## Na3MoO3F3 [R3]
HSE06 results
calculated E_gap: 5.59 eV

## Ba2ZnF6 [Fm-3m]
HSE06 results
calculated E_gap: 7.49 eV